Calculated properties

r2SCAN+U run on Föppl-structure Li2O2 finished: net magnetic moment = 0.00 μB/formula unit
PBE+U run on Ag2NiP2O7 (C2/c) (remark: another spin order may be lower) finished: net magnetic moment = 2.00 μB/formula unit
AM05+SOC run on MnNi2As (P4/mmm) finished: net magnetic moment = 0.00 μB/formula unit
r2SCAN+rVV10 run on NaPdF6 (R-3) finished: net magnetic moment = 1.00 μB/formula unit
DFT (r2SCAN) run on Hf5Zr4C (P63/mmc) finished: net magnetic moment = 0.00 μB/formula unit
DFT (r2SCAN) run on V5InC4 (R-3m) finished: net magnetic moment = 0.84 μB/formula unit
DFT-PBEsol run on RbFeCl3 (P63/mmc) (remark: another spin order may be lower) finished: net magnetic moment = 4.0 μB/formula unit
r2SCAN+rVV10 run on CuGaI4 (I-4) finished: net magnetic moment = 0.00 μB/formula unit
DFT (r2SCAN) run on Ca2AgAuSb2 (Pmc21) finished: net magnetic moment = 0.00 μB/formula unit
DFT (r2SCAN) run on RuPb (P213) (remark: the magnetic order is undecided) finished: net magnetic moment = 0.1 μB/formula unit
LDA+U run on CsKReBr6 (F-43m) (remark: not the ground state) finished: net magnetic moment = 3.00 μB/formula unit
DFT (r2SCAN) run on TiMnGe (P-62m) finished: net magnetic moment = 2.59 μB/formula unit